Simulation summary

Compound	Space group	Case	Method	Result
Pt3In2S2	R-3m, #166	-	GGA-PBEsol	volume per atom 19 A^3/atom
MgCd2PuO6	R3	-	r²SCAN	μ_0M_s 0.18 T
LaTiGe3	P63/mmc, #194	(10-10) facet, Ge termination above La	r²SCAN	mean in-plane tensile surface stress 2.0 N/m
Rb2MnMoN4	C2	-	r²SCAN	plasma frequency 1.01 eV; Fermi-surface rms average of v_F 2.42 ×10⁵ m/s; figure of merit ρ_0λ 126 ×10⁻¹⁶ Ω m²; minimum plasma energy ħω_p 0.69 eV; maximum plasma frequency 1.17 eV; resistivity–mean free path product along the best axis 96.1 ×10⁻¹⁶ Ω m²
Ca2Mg3InZn4	C222, #21	-	r²SCAN	density of states within about 0.4 eV of the Fermi energy 0.486 states/eV per atom; highest Γ-point phonon frequency of the simulation cell 276.8 cm⁻¹
La6Cu2SiGeSe14	P3	-	r²SCAN	volume per atom 26 A^3/atom
ZrCoSn	P-62m	-	r²SCAN	average interband ε₂ between 800 and 2500 nm 22
LiMnFeO4	Imma, #74	-	r2SCAN+U	energy above hull (E_hull) 19 meV atom⁻¹; density 4.26 g/cc
EuThGe2O7	C2, #5	-	r²SCAN	total magnetic moment per atom 0.6 μB/atom
CaMg2Cu2	I4/mmm, #139	neutral Ca on the Cu site, 25-atom host supercell	HSE	density of states within about 0.4 eV of the Fermi energy 0.426 states/eV per atom
BiTaTe2	P1, #1	-	r2SCAN+rVV10	D(E_F) 0.28 per eV per atom
TaTe2	Fmm2, #42	-	rVV10	density of states within about 0.2 eV of the Fermi energy 0.968 states/eV per atom; average Fermi velocity 2.494 10⁵ m/s